Computed values

Formula  Symmetry  System  Functional  Remark  Result
Ag2MgSiS4  I-42m  at 300 K  r2SCAN  -  frequency at 50% cumulative lattice thermal conductivity for 100 nm grains 82 cm⁻¹; frequency at 90% cumulative lattice thermal conductivity for 100 nm grains 263 cm⁻¹
KNa2TlBrCl3  Pm  -  SevenNet-0 (machine-learned potential)  without LO-TO splitting  highest phonon wavenumber at q = 0 (without LO–TO splitting) 154 cm⁻¹
RhIn3  P4_2/mnm  -  PBEsol  -  volume 21.6 Å^3/atom
CeRu4P12  Im-3  -  MS2  -  Ce spin moment 0.00 μB
Cs2ZnMgI2Br4  I4/mmm  -  r2SCAN  -  electron effective mass 0.31 m0
Y3Ag3TiS8  R-3m  -  r2SCAN  -  main component Vzz of the EFG tensor at Ag -2.50 ×10²¹ V/m²; asymmetry parameter of the electric field gradient at Ag 0.37; main component Vzz of the EFG tensor at Y 3.38 ×10²¹ V/m²; asymmetry parameter of the electric field gradient at Y 0.30; main component Vzz of the EFG tensor at Ti -0.057 ×10²¹ V/m²; asymmetry parameter of the electric field gradient at Ti 0.00
IrNiO4  I4_1md  (110) surface plane, 6.6 Å film  PBEsol  -  density of states within about 0.2 eV of the Fermi energy 0.734 states/eV per atom; degree of spin polarisation around EF 4.50 %
KNaPu2Br8  P2/m  -  r2SCAN+U  -  avg. Bader charge (K) 0.85 e; avg. Bader charge (Na) 0.89 e; avg. Bader charge (Pu) 1.97 e; avg. Bader charge (Br) -0.71 e
ScSb  Pm-3m  -  mBEEF  -  density of states within about 0.2 eV of the Fermi energy 1.111 states/eV per atom; avg. Fermi velocity vF 3.361 10⁵ m/s
C2P4O4S4F4  P2/c  -  r2SCAN+rVV10  -  energy above hull (E_hull) 358 meV per atom; cohesive energy 4.31 eV/atom; ρ_calc 2.16 g/cm^3
SrWF6  P-1  -  r2SCAN+U  -  C11 69.8 GPa; C12 20.4 GPa; C13 18.8 GPa; C22 62.9 GPa; C23 46.2 GPa; C33 66.4 GPa
Ca2CrSbO6  P21/c  at 300 K  r2SCAN+U  -  a-axis lattice thermal conductivity 8.0 W/m·K; κL,b 7.6 W/m·K; c-axis phonon thermal conductivity kph 8.2 W/m·K
Sc2PTe  P6_3/mmc  -  r2SCAN  -  unscreened intraband plasma energy 3.35 eV; smallest eigenvalue of the unscreened plasma frequency tensor 0.96 eV; lowest plasmon excitation energy 17.21 eV; interband absorption onset energy 0.74 eV; solar absorptance at zero transmittance 59 %; visible transmittance T_vis at a film thickness of 10 nm 38 %
K3USb3Se8  R-3m  -  r2SCAN+rVV10  -  average atomic basin volume of potassium from Bader analysis 22.1 Å^3; average atomic basin volume of uranium from Bader analysis 21.0 Å^3; average atomic basin volume of antimony from Bader analysis 22.3 Å^3; average atomic basin volume of selenium from Bader analysis 37.2 Å^3
SrVZnF6  P312  neutral V interstitial, 27-atom cell  BLYP  -  total spin moment per cell 12 μB; largest local spin magnetic moment μ_spin 2.769 μB
Tl2SnSTe2  P3m1  -  LDA  -  density of states within about 0.2 eV of the Fermi energy 0.662 states/eV per atom
Zr2FePdBi2  I-42d  -  r2SCAN  -  electron effective mass 1.10 m0
Sr2AuGe2Si  Fmmm  -  r2SCAN  -  electronic DOS at the Fermi energy 0.13 per eV per atom
GdNi2B2  C2/c  (021) surface plane  r2SCAN  -  electron work function 3.90 eV
Ti6O  P-31m  -  PBEsol  without LO-TO splitting  highest phonon wavenumber at q = 0 (without LO–TO splitting) 516 cm⁻¹
TiPt4Se8Te2  P3m1  neutral Cu interstitial, 45-atom cell, from the pure elements  r2SCAN  doubtful: it includes the strain energy of another functional's geometry  energy of formation 0.54 eV
Ac2Zr2O7  Fd-3m  at 300 K  r2SCAN  -  median mean free path of heat carriers 26 nm; median vg (heat carriers) 2.7 km/s; median τ of heat-carrying phonons 7.4 ps
Sr4Ni5Pd3Sn2Ge6  Fmm2  -  PBEsol  -  volume 18.5 Å^3/atom
K4H2ClBr  P2/m  -  r2SCAN  -  lowest optical phonon frequency at Γ (imaginary shown as negative) 56.52 cm⁻¹; average electronic part of the relative permittivity 2.456; n∞ (orientational average) 1.567